Computed values

Calculations on GeSi₁₅ (P1) with r2SCAN shifted to the HSE06 gap yield a calculated onset above band gap of 1.84 eV, an onset of direct absorption at 10 per μm of 3.18 eV, a direct absorption at 589 nm of 0.061 per μm and an efficiency of an ideal solar cell 0.5 μm thick by direct absorption of 3.1 %.

With r2SCAN+rVV10 shifted to the HSE06 gap, we obtain for VSe4 (C2/c) a calculated onset above band gap of 0.16 eV, an onset of direct absorption at 10 per μm of 2.29 eV, a direct absorption at 589 nm of 5.3 per μm and an efficiency of an ideal solar cell 0.5 μm thick by direct absorption of 26.0 %.

With r2SCAN+rVV10 shifted to the HSE06 gap, we obtain for MnAs₂Se₄ (C2/m) a calculated onset above band gap of 0.30 eV, an onset of direct absorption at 10 per μm of 2.01 eV, a direct absorption at 589 nm of 16 per μm and an efficiency of an ideal solar cell 0.5 μm thick by direct absorption of 24.3 %.

With r2SCAN+rVV10 shifted to the HSE06 gap, we obtain for YAuSnSeS₂ (Cmcm) a calculated onset above band gap of 0.87 eV, an onset of direct absorption at 10 per μm of 2.10 eV, a direct absorption at 589 nm of 11 per μm and an efficiency of an ideal solar cell 0.5 μm thick by direct absorption of 13.1 %.

With r2SCAN+rVV10 shifted to the HSE06 gap, we obtain for ZrNb6Cl18 (R-3) a calculated onset above band gap of 0.11 eV, an onset of direct absorption at 10 per μm of 1.57 eV, a direct absorption at 589 nm of 0.00 per μm and an efficiency of an ideal solar cell 0.5 μm thick by direct absorption of 20.5 %.

Calculations on C₁₀H₈ClCuN₂S (P-1) with r2SCAN+rVV10 shifted to the HSE06 gap yield a calculated onset above band gap of 0.08 eV, an onset of direct absorption at 10 per μm of 2.56 eV, a direct absorption at 589 nm of 0.00 per μm and an efficiency of an ideal solar cell 0.5 μm thick by direct absorption of 12.9 %.

Calculations on Tl4CrI6 (P4/mnc) with r2SCAN+U+rVV10 shifted to the HSE06 gap yield a calculated onset above band gap of 1.16 eV, an onset of direct absorption at 10 per μm of 3.91 eV, a direct absorption at 589 nm of 0.030 per μm and an efficiency of an ideal solar cell 0.5 μm thick by direct absorption of 5.8 %.

With r2SCAN shifted to the HSE06 gap, we obtain for Sr₂H₂Po (I4/mmm) a calculated onset above band gap of 0.76 eV, an onset of direct absorption at 10 per μm of 3.31 eV, a direct absorption at 589 nm of 0.00 per μm and an efficiency of an ideal solar cell 0.5 μm thick by direct absorption of 7.6 %.

Calculations on Ag2Cr3NbS8 (P2/m) with r2SCAN shifted to the HSE06 gap yield a calculated onset above band gap of 0.22 eV, an onset of direct absorption at 10 per μm of 1.33 eV, a direct absorption at 589 nm of 30 per μm and an efficiency of an ideal solar cell 0.5 μm thick by direct absorption of 24.8 %.

Calculations on Na₃LaU₂N₆ (C2/m) with r2SCAN shifted to the HSE06 gap yield a calculated onset above band gap of 0.47 eV, an onset of direct absorption at 10 per μm of 3.11 eV, a direct absorption at 589 nm of 0.00 per μm and an efficiency of an ideal solar cell 0.5 μm thick by direct absorption of 7.2 %.

Calculations on BiInS (C2/m) with r2SCAN shifted to the HSE06 gap+SOC yield a calculated onset above band gap of 0.11 eV, an onset of direct absorption at 10 per μm of 1.49 eV, a direct absorption at 589 nm of 19 per μm and an efficiency of an ideal solar cell 0.5 μm thick by direct absorption of 13.8 %.

With r2SCAN+rVV10 shifted to the HSE06 gap, we obtain for RbPSe₆ (Pca2₁) a calculated onset above band gap of 0.02 eV, an onset of direct absorption at 10 per μm of 2.77 eV, a direct absorption at 589 nm of 0.00 per μm and an efficiency of an ideal solar cell 0.5 μm thick by direct absorption of 8.6 %.